Simulation summary

At the PET-OMat-S (machine-learned potential) level, In2Ag3Cu (space group P1, #1) shows an enthalpy of formation of 0.0 eV/atom. According to PET-OMat-S (machine-learned potential), Ba3CaSe4 (space group P4/mmm) has an enthalpy of formation of -2.0 eV/atom. At the r²SCAN level, Sc4SiN3 (space group P6_3/mmc, #194) shows an enthalpy of formation of -1.8 eV/atom. At the AM05 level, A15 Ti3Ir (space group Pm-3n) (remark: doubtful: it includes the strain energy of another functional's geometry) shows an enthalpy of formation of -0.6 eV/atom. According to HSE06, Ba2LuO3(O2) (space group P21/c) has an enthalpy of formation of -2.5 eV/atom. At the MS-B86bl level, SrMnRhAs2 (space group F222) (remark: doubtful: it includes the strain energy of another functional's geometry) shows an enthalpy of formation of -0.7 eV/atom. According to r2SCANh, Cu2CaO4 (space group I4_1/a, #88) has an enthalpy of formation of -1.5 eV/atom. According to optB88-vdW, MgPb3S4 (space group P4/mmm, #123) (remark: doubtful: it includes the strain energy of another functional's geometry) has an enthalpy of formation of -0.9 eV/atom. At the r²SCAN level, GaMg3Ca4 (space group P4/mmm, #123) shows an enthalpy of formation of -0.2 eV/atom. At the r²SCAN level, Ga4Cu3Mn9 (space group P4/mmm, #123) shows an enthalpy of formation of -0.1 eV/atom. According to HSE06, ZnLa2O4 (space group I4/mmm, #139) has an enthalpy of formation of -2.9 eV/atom. According to MACE-MPA-0 (machine-learned potential), Cd2Zn2Hg2S3Se3 (space group P1) (P1 order with 50% unlike pairs) has an enthalpy of formation of -0.5 eV/atom. At the r²SCAN level, BaAuIn2Ge (space group I4mm) shows an enthalpy of formation of -0.6 eV/atom. According to r²SCAN, ZnNiLi2Sb2 (space group I-42d, #122) has an enthalpy of formation of -0.4 eV/atom. According to r²SCAN, IrSc2O6 (space group P321, #150) has an enthalpy of formation of -2.4 eV/atom. According to PBEsol, Ag2CdSnS2Se2 (space group C2) has an enthalpy of formation of -0.3 eV/atom.